First-principles data

formula & space group & theory & remark & result \\
\hline
rhombohedral SmNa2RbI6 & R3 & r2SCAN+rVV10 & 4f levels left out & energy above the convex hull 45 meV/atom; ρ 4.13 g/cm³; SOC-corrected formation energy -1.539 eV per atom \\
monoclinic ZnCuNa2F6 & P2_1/c & r2SCAN+U & - & energy above the convex hull 9 meV/atom; ρ 4.16 g/cm³ \\
rhombohedral RuCaF6 & R-3 & r2SCAN & - & energy above the convex hull 0.0 meV/atom; cohesive energy 4.55 eV per atom; ρ 3.54 g/cm³ \\
cubic LaTlFr2I6 & Fm-3m & r2SCAN+rVV10 & - & energy above the convex hull 64 meV/atom; ρ 4.87 g/cm³; SOC-corrected formation energy -1.477 eV per atom \\